Simulation summary

zinc cobalt manganese nitride (Zn₂CoMn₉N₁₂) (Fmmm, No. 69) | a learned potential, at 300 K with vibrations, on a structure that the potential relaxed and DFT didn't | V(300 K) from an ML potential including phonons 9.23 Å^3/atom